First-principles data

crystal  space group  case  theory  remark  result  experimental value
Fe₆₃Co₁₉B₁₈ glass (at.%)  -  -  DFT-r2SCAN  a learned potential made the glass; this method failed its lab check  lattice thermal conductivity κ_L at room temperature 0.98 W m⁻¹ K⁻¹  -
IrRuSr₂Si₂  P-4m2  -  DFT-r2SCAN  -  bare Drude plasma energy 2.95 eV; lowest bare plasma energy over all polarisations 2.83 eV; first (lowest) plasmon energy 12.13 eV; solar absorptance α_s (opaque) 56 %; daylight transmittance of a 10 nm film 46 %; hyperbolic window width 0.00 eV  -
Cr2Ni3Rh4  C2/m  -  DFT-r2SCAN  -  resistivity–mean free path product along the worst axis 12.4 ×10⁻¹⁶ Ω m²; transport spin polarisation 33 %  -
Ga₅Zn₃Ca₂  P-4m2  -  DFT-r2SCAN  -  volume 19.0 Å^3/atom  -
CrSCl  P3m1  under 4 GPa  DFT (LDA)  -  calculated bandgap energy 0.35 eV  -
Ir₃Ni₂Mg₃B  P-62m  -  DFT-r2SCAN  -  resistivity–mean free path product along the worst axis 19.9 ×10⁻¹⁶ Ω m²; transport spin polarisation -1 %  -
Rb2Pa2S5  Cmce  -  r²SCAN+rVV10 shifted to the HSE06 gap  -  long-wavelength refractive index 3.30; electronic dielectric constant 10.9; refractive index at a wavelength of 589 nm 2.24; zero-frequency electronic birefringence Δn(0) 1.355; 589 nm birefringence 0.334; lowest photon energy with direct absorption coefficient α_dir ≥ 1 μm⁻¹ 0.77 eV  -
Al₃NiNb₂  P6₃/mmc  -  OFR2  -  volume 14.6 Å^3/atom  -
CaSnP  P4/nmm  -  r²SCAN+rVV10  -  modulus of rigidity 31.8 GPa; modulus of elasticity 79.6 GPa; ν 0.25; ρ 4.15 g/cm³; inverse volume compressibility 53.5 GPa; elastic anisotropy (universal index) 1.0  -
RhSc₄  I4/m  -  DFT-r2SCAN  The state that began with all its spins parallel has lost its moments, and lies 15 meV per spin above this order in r2SCAN, which is far more than parallel spins do in the model. So its spins don't follow the model, and none of these values can be relied on  Néel point 60 K; magnetic ordering temperature in the mean-field approximation 82 K; paramagnetic Curie–Weiss temperature 59 K; bandwidth of spin-wave excitations 236 meV  -
Ag3Cu  P-6m2  (11-20) surface, 5.6 Å film  DFT-HSE06  doubtful: it includes the strain energy of another functional's geometry  E_surf 0.96 J/m^2  -
NiS2  P-3m1  -  RPA@r²SCAN  -  formation energy -0.34 eV/atom  NiS2 (Pa-3): formation enthalpy -131.4 kJ/mol (298 K)
Sc₄C₇  P2₁/c  -  DFT-r2SCAN  -  free-carrier plasma frequency 1.20 eV; r.m.s. Fermi speed 4.67 ×10⁵ m/s; λ × ρ_0 164 ×10⁻¹⁶ Ω m²; ω_p,min 0.51 eV; ω_p,max 1.62 eV; product of resistivity and electron mean free path along the most favourable axis 94.5 ×10⁻¹⁶ Ω m²  -
IrNa₄O₄  I4/m  -  r²SCAN and HSE06  -  strongest infrared line wavenumber 580 cm^-1; infrared intensity I_IR of the strongest IR-active phonon 2266 km/mol; infrared intensity sum 3806 km/mol; highest LO frequency of the IR-active modes 697 cm^-1  -
SrCaAu4  Immm  -  DFT-r2SCAN  -  L* (CIELAB colour) 76; CIE 1976 a* coordinate -7; b* value 4; metric chroma C*_ab 8  -
Ba₆TeSe₂S₃  C2/m  negative charge carriers (e⁻)  HSE06 + spin-orbit coupling  -  600 K Seebeck coefficient when doped to 1e+18 carriers per cubic centimeter -586 μV/K; 600 K Seebeck coefficient when doped to 1e+19 carriers per cubic centimeter -388 μV/K; 600 K Seebeck coefficient when doped to 1e+20 carriers per cubic centimeter -199 μV/K; 600 K Seebeck coefficient when doped to 1e+21 carriers per cubic centimeter -59 μV/K  -
(SiO₂)₀.₇₇₁(P₂O₅)₀.₁₁₇(SrO)₀.₁₁₂ glass  -  -  r²SCAN+rVV10  a learned potential made the glass; the cells have voids  vibrational specific heat (harmonic, T = 500 K) 0.885 J/g·K; vibrational specific heat (harmonic, T = 600 K) 0.942 J/g·K  -
ordered Hf₀.₅Zr₀.₅TiAs  Cmmm  -  v2-sregTM  -  N(E) within ~0.4 eV of E_F 0.582 states/eV per atom  -
Cd₆S₂SeTe₃  Cm  -  Stillinger-Weber (force field)  -  G_VRH 25.90 GPa; isotropic Young's modulus in the Voigt–Reuss–Hill (VRH) scheme 66.05 GPa; polycrystalline Poisson's ratio ν (Hill average) 0.275; aggregate compressional wave velocity V_P 3.861 km/s; isotropic aggregate V_S 2.151 km/s; Debye temperature Θ_D from the average sound velocity 230.3 K  -
BiYO₄  P2/c  -  DFT-r2SCAN  -  conduction-band effective mass 0.42 m0  -
rock-salt GeSe  Fm-3m  electrons  HSE06 + spin-orbit coupling  -  peak thermoelectric power factor per relaxation time at room temperature 24 ×10¹⁰ W/(m K² s); peak thermoelectric power factor per relaxation time at 600 K 100 ×10¹⁰ W/(m K² s); peak thermoelectric power factor per relaxation time at 900 K 230 ×10¹⁰ W/(m K² s)  -
Cu₂RhTi₂Ge₂Si₂  P2₁2₁2₁  spin-unpolarized  DFT-r2SCAN  -  calculated bandgap energy 0.00 eV  -
amorphous W64Ta36  -  -  DFT-r2SCAN  a learned potential made the glass; some cells are partly ordered; this method failed its lab check  total thermal conductivity at 600 K 11.1 W m⁻¹ K⁻¹  -
In₂Mg₆N  Fm-3m  -  DFT-HSE06  -  wavenumber of the lowest-lying optical phonon at the Brillouin zone centre (negative if imaginary) 87.95 cm^-1  -